| formula | space group | case | functional | strain-induced change in total energy [meV atom⁻¹] | half-trace of the in-plane stress tensor (compression negative) [GPa] |
|---|---|---|---|---|---|
| MgO₃Zn₂ | P3m1 | +3% (0001) biaxial strain, out-of-plane dimension fixed | BEEF-vdW | 18.25 | 7.703 |